Computed values

Crystal	Symmetry	Functional	r2SCAN orbital moment on the atom with the largest magnetic moment [Bohr magnetons]
Mn4N3	P4/mmm	r2SCAN with spin-orbit coupling in second variation	-0.005